Q: What does r2SCAN+U+rVV10 give for monoclinic In$_3$TiCl$_6$ (P2$_1$/c)?
A: The site moments (Ti) is 0.83 μB.

Task: estimate the r2SCAN meta-GGA result for NaIn3S5 (Pbam).
Answer: energy above hull 3 meV/atom, cohesive energy 3.47 eV/atom and density 4.52 g/cm³